DFT results

When NbCoGe [Pnma] is calculated with HSE06, the sizes of the largest moments within atomic spheres (Co) is 1.54 μB. We ran r²SCAN + spin-orbit coupling on electrons in Sn3O4 [P21/c] and found that its highest power factor over relaxation time (300 K) is 7.3 ×10¹⁰ W/(m K² s), its highest power factor over relaxation time (600 K) is 18 ×10¹⁰ W/(m K² s) and its highest power factor over relaxation time (900 K) is 29 ×10¹⁰ W/(m K² s). We ran r²SCAN+rVV10 on Fr2HCl [R-3m] and found that its mean Bader charge (Fr) is 0.81 e, its mean Bader charge (H) is -0.76 e and its mean Bader charge (Cl) is -0.86 e. We ran r2SCAN on the Ag2TlAsS4(301) surface [I-42m, #121] and found that its surface energy is 0.23 J/m2.